Ba4Se2BrCl3 (Cm, No. 8)
functional: PET-OMAD-S+D3(BJ) (machine-learned potential)
volume of the unit cell: 648.7 Å³
number of formula units Z: 2
volume per atom: 32.43 Å³

Mg3ZnCd2Te6 (P31m)
functional: PET-OMat-S (machine-learned potential)
volume of the unit cell: 411.0 Å³
number of formula units Z: 1

wolframite-type manganese tungstate
functional: r2SCAN+U+rVV10
volume of the unit cell: 137.5 Å³
number of formula units Z: 2

NiPd3Mn4 (I4/mmm, No. 139)
functional: GGA-PBEsol
volume of the unit cell: 221.0 Å³
number of atoms in the cell: 16

TaYF8 (P-1, No. 2)
functional: HSE06+D3
volume of the unit cell (20 atoms): 255.2 Å³

Pt3NiEu4 (Pmm2, No. 25)
functional: r²SCAN
volume of the unit cell (8 atoms): 191.7 Å³

ZnMnS2 (Cm, No. 8)
functional: DFT-LDA
volume of the unit cell (8 atoms): 151.1 Å³

Al2SrGeO6 (Cmcm, No. 63)
functional: r²SCAN
volume of the unit cell (Z = 4): 490.0 Å³

PbAuCs2F6 (Fm-3m, No. 225)
functional: TM
volume of the unit cell (Z = 4): 793.3 Å³

hcp scandium
functional: GGA-PBEsol
volume of the unit cell (2 atoms): 47.27 Å³
volume per atom: 23.63 Å³

ZnPt3Ag2 (P4/mmm, No. 123)
functional: DFT-LDA
volume of the unit cell: 88.33 Å³
number of formula units Z: 1

Be2Ge2AsP3 (C2, No. 5)
functional: r²SCAN
volume of the unit cell: 289.0 Å³
number of formula units Z: 2